Calculated properties

Formula & Symmetry & Functional & Result \\
\hline
Zr$_3$Fe$_2$Ge$_4$ & C2/m & r²SCAN & energy above hull (E$_{hull}$) 70 meV/atom; cohesive energy per atom 5.21 eV/atom; DOS at the Fermi level 0.37 per eV per atom; bare linear specific-heat coefficient γ$_b$ 7.83 mJ/(mol K²); density 7.42 g/cm³ \\
CuAg$_4$ & C2/m & r²SCAN & energy above hull (E$_{hull}$) 45 meV/atom; cohesive energy per atom 3.03 eV/atom; DOS at the Fermi level 0.27 per eV per atom; bare linear specific-heat coefficient γ$_b$ 3.15 mJ/(mol K²); density 10.19 g/cm³ \\
MgNi$_4$B$_4$ & P4$_2$/n & r²SCAN & energy above hull (E$_{hull}$) 102 meV/atom; cohesive energy per atom 5.23 eV/atom; DOS at the Fermi level 0.47 per eV per atom; bare linear specific-heat coefficient γ$_b$ 10.08 mJ/(mol K²); density 5.66 g/cm³ \\
BaYBi & I4/mmm & r2SCAN+rVV10 & energy above hull (E$_{hull}$) 30 meV/atom; cohesive energy per atom 3.94 eV/atom; DOS at the Fermi level 0.67 per eV per atom; bare linear specific-heat coefficient γ$_b$ 4.77 mJ/(mol K²); density 6.46 g/cm³; DFT+SOC formation energy -0.880 eV/atom \\
AgGa & Pnma & r²SCAN & energy above hull (E$_{hull}$) 27 meV/atom; cohesive energy per atom 2.84 eV/atom; DOS at the Fermi level 0.23 per eV per atom; bare linear specific-heat coefficient γ$_b$ 1.08 mJ/(mol K²); density 8.45 g/cm³ \\
Au$_{14}$GeSb & Amm2 & r²SCAN & energy above hull (E$_{hull}$) 84 meV/atom; cohesive energy per atom 3.32 eV/atom; DOS at the Fermi level 0.25 per eV per atom; bare linear specific-heat coefficient γ$_b$ 9.3 mJ/(mol K²); density 16.97 g/cm³; DFT+SOC formation energy 0.081 eV/atom \\
MgCu$_5$ & Cmmm & r²SCAN & energy above hull (E$_{hull}$) 48 meV/atom; cohesive energy per atom 3.55 eV/atom; DOS at the Fermi level 0.29 per eV per atom; bare linear specific-heat coefficient γ$_b$ 4.14 mJ/(mol K²); density 7.63 g/cm³ \\
ZrTi$_2$Al$_3$ & Cmmm & r²SCAN & energy above hull (E$_{hull}$) 21 meV/atom; cohesive energy per atom 4.76 eV/atom; DOS at the Fermi level 0.48 per eV per atom; bare linear specific-heat coefficient γ$_b$ 6.78 mJ/(mol K²); density 4.30 g/cm³ \\